{"formula": "Ag6Sn5", "sg": "C2/c", "xc": "r2SCAN meta-GGA", "average volume per atom [Å3/atom]": 22.4}
{"formula": "RuZr3", "sg": "No. 63", "xc": "r2SCAN meta-GGA", "Zr-4d N(E_F) per eV per Zr atom": 1.17, "Ru-4d N(E_F) per eV per Ru atom": 0.54}
{"formula": "ordered W0.5Mo0.5Se2", "sg": "No. 187", "case": "fluorine substituting for selenium (FSe), Wyckoff position 2g (0, 0, 0.37)", "xc": "r2SCAN+rVV10 with HSE06 band edges", "zero-phonon line for electron capture in charge state +1 [eV]": 0.84, "lattice relaxation energy for electron capture by the +1 charge state [eV]": 0.29, "average vibrational quantum for electron capture by a centre of charge +1 [meV]": 24, "S (Huang–Rhys, lower bound) for e⁻ capture at q = +1": 12.1, "classical ΔE_b for nonradiative electron capture at charge +1 [eV]": 0.26, "peak emission energy E_em for electron capture at charge +1 (if radiative) [eV]": 0.55}
{"formula": "TlGaMo2O8", "sg": "P-3m1", "xc": "r2SCAN meta-GGA", "electric field gradient (EFG) V_zz at molybdenum nuclei [×10²¹ V/m²]": 1.91, "EFG asymmetry parameter η at the Mo site": 0.00, "Mo NQCC (absolute value) [MHz]": 1.02, "highest ν_NQR(Mo) [MHz]": 0.305}
{"formula": "PtCdGeO5", "sg": "No. 15", "xc": "r2SCAN meta-GGA", "minimum germanium–oxygen bond distance d_min [Å]": 1.76, "minimum platinum–oxygen bond distance d_min [Å]": 1.98, "minimum cadmium–oxygen bond distance d_min [Å]": 2.15}
{"formula": "Y5Rh5Ga", "sg": "Cmcm", "xc": "r2SCAN meta-GGA", "mean Y Bader volume [Å3]": 15.9, "mean Rh Bader volume [Å3]": 26.3, "mean Ga Bader volume [Å3]": 17.5}
{"formula": "Ga2LiNaTe4", "sg": "No. 82", "xc": "DFT (PBEsol)", "lowest optical phonon frequency at Γ (imaginary shown as negative) [cm-1]": 33.32, "average ε_∞": 7.121, "isotropically averaged refractive index n(λ → ∞)": 2.668}
{"formula": "CuGaI4", "sg": "I-4", "case": "at 1 GPa", "xc": "CHGNet 0.3.0+D3(BJ) (machine-learned potential)", "remark": "without LO-TO splitting", "highest Γ-point phonon frequency [cm-1]": 166}
{"formula": "CaP3O9", "sg": "No. 20", "xc": "r2SCAN meta-GGA", "P 3p PDOS per atom integrated over occupied states": 1.1, "P 3p-band center vs. VBM (occupied states) [eV]": -5.55, "O 2p PDOS per atom integrated over occupied states": 5.0, "O 2p-band center vs. VBM (occupied states) [eV]": -2.70}
{"formula": "Ni4Cr", "sg": "No. 87", "xc": "optB88-vdW", "DOS within ~0.2 eV of E_F [states/eV per atom]": 1.239}
{"formula": "BiS2", "sg": "No. 12", "xc": "r2SCAN+rVV10", "mean vibrational wavenumber of the Bi sublattice [cm-1]": 75, "mean vibrational wavenumber of the S sublattice [cm-1]": 214}
{"formula": "La2PbTe4", "sg": "No. 122", "xc": "AMSET without the carriers' screening of phonons (r2SCAN's bands fitted to HSE06's, with spin-orbit coupling)", "relative contribution of polar optical phonons to electron scattering in the pure crystal at 300 K [%]": 99, "best-to-worst-axis S²σ ratio at 300 K from AMSET, at the electron concentration that maximizes the best-axis S²σ": 4.1, "peak n-type thermoelectric power factor S²σ at 300 K along the most favorable axis, from AMSET [μW/(cm K²)]": 7.7, "n-type electrical conductivity from AMSET at a carrier density of 10¹⁹ cm⁻³ and T = 300 K [S/cm]": 42, "AMSET-calculated mobility at 300 K for an electron concentration of 10¹⁹ cm⁻³ [cm²/Vs]": 26}
{"formula": "Sn3TeS3Se2", "sg": "No. 8", "xc": "TPSS", "remark": "doubtful: it includes the strain energy of another functional's geometry", "heat of formation [eV atom⁻¹]": -0.32}
{"formula": "AlNaPo2", "sg": "No. 122", "xc": "HSE06 hybrid DFT", "calculated min. direct gap [eV]": 1.69, "calculated E_gap with SO coupling [eV]": 0.99}
{"formula": "AlBa2LiS4", "sg": "No. 11", "xc": "r2SCAN+rVV10", "minimum aluminum–sulfur bond distance d_min [Å]": 2.24, "minimum lithium–sulfur bond distance d_min [Å]": 2.37, "minimum barium–sulfur bond distance d_min [Å]": 3.15}
{"formula": "Ti4N2PSe", "sg": "No. 187", "xc": "vdW-DF3-opt2", "average volume per atom [Å3/atom]": 12.5}
{"formula": "orthorhombic InGaN2(010) [wurtzite (10-10)] on top of tetragonal CaMoO4(001)", "xc": "r2SCAN+rVV10", "interface separation energy [J/m2]": 0.782, "shortest nearest-neighbor distance across the interface [Å]": 2.29, "interface dipole Δ [eV]": 0.0970}
{"formula": "Ir2RuTi3", "sg": "No. 123", "xc": "r2SCAN meta-GGA", "C11 [GPa]": 413, "C12 [GPa]": 125, "C13 [GPa]": 170, "C33 [GPa]": 343, "C44 [GPa]": 81.9, "C66 [GPa]": 82.7}
{"formula": "GaIn3Zn4Ba2", "sg": "No. 115", "xc": "r2SCAN meta-GGA", "DOS at the Fermi level [per eV per atom]": 0.41}
{"formula": "PtTaS5", "sg": "No. 63", "xc": "r2SCAN + SOC", "remark": "The undoped crystal's own electrons and holes change the coefficient by 10 μV/K or more up to 10²⁰ per cm³ at 300 K, up to 10²¹ at 600 K and up to 10²¹ at 900 K, and the second set's often at heavier doping and lower temperature too. Those values hang on the overlap, and on giving electrons and holes the same relaxation time. r2SCAN can close a real gap. HSE06 gives these bands no gap", "intrinsic σ/τ at 300 K [×10¹⁸ per Ω m s]": 97, "intrinsic σ/τ at 600 K [×10¹⁸ per Ω m s]": 100, "intrinsic σ/τ at 900 K [×10¹⁸ per Ω m s]": 100}
{"formula": "MgCaGeO4", "sg": "No. 62", "case": "conduction-band electrons", "xc": "HSE06 + SOC", "thermopower at 600 K for a doping level of 1e+18 cm⁻³ [μV/K]": -475, "thermopower at 600 K for a doping level of 1e+19 cm⁻³ [μV/K]": -280, "thermopower at 600 K for a doping level of 1e+20 cm⁻³ [μV/K]": -112}
{"formula": "Sn2CuSr", "sg": "No. 63", "case": "Si as a dilute alloying solute", "xc": "r2SCAN meta-GGA", "remark": "it replaces Sn; with a chemical potential of -0.27 eV for the replaced atom", "solution energy relative to the elemental solute [eV]": 0.10}
{"formula": "Fe2Bi5O12", "sg": "No. 12", "xc": "r2SCAN meta-GGA", "⟨σ_abs⟩/V over the 400–700 nm band for a small sphere in H₂O [μm² per μm³]": 11.8}
{"formula": "Ti2SiC", "sg": "P4/mmm", "case": "-1% uniaxial strain along [100]", "xc": "HSE06 hybrid DFT", "remark": "without LO-TO splitting", "highest Γ-point phonon frequency [cm-1]": 568}
{"formula": "ordered TlI0.4Cl0.6", "sg": "No. 12", "xc": "r2SCAN+rVV10", "ΔE(VB1–VB2) [eV]": 0.39}
{"formula": "Sn2PdRhSr", "sg": "No. 129", "xc": "r2SCAN meta-GGA", "width of the hyperbolic region [eV]": 0.00, "average interband dielectric loss factor ε″ over the 800–2500 nm band": 35}
{"formula": "amorphous W62Zr21N17", "xc": "r2SCAN meta-GGA", "remark": "a learned potential made the glass; some cells are partly ordered", "density [g/cm^3]": 14.1}
{"formula": "MnGdSbO6", "sg": "No. 149", "xc": "r2SCAN+U", "θ_CW [K]": 1.3}
{"formula": "AgNi7B4", "sg": "No. 74", "case": "middle dopant–dopant configuration", "xc": "SCAN+rVV10", "DOS within ~0.4 eV of E_F [states/eV per atom]": 0.565}
{"formula": "AlZr6O", "sg": "No. 148", "xc": "r2SCAN meta-GGA", "minimum zirconium–oxygen bond distance d_min [Å]": 2.27, "minimum zirconium–aluminum bond distance d_min [Å]": 3.07}
{"formula": "InBiO2", "sg": "No. 166", "xc": "r2SCAN+rVV10", "heat of formation [eV atom⁻¹]": -1.41}
{"formula": "MnCo3Li4O8", "sg": "No. 2", "xc": "HSE06 hybrid DFT", "size of the largest magnetic moment inside any manganese atomic sphere [μ_B]": 3.27}